According to r2SCAN+rVV10, Cu6I5Cl in P3m1 has a unit-cell volume (12 atoms) of 299.5 Å³.
At the DFT (r2SCAN) level, InIrZr6 in R-3 shows a cell volume (hexagonal axes, Z = 3) of 514.8 Å³.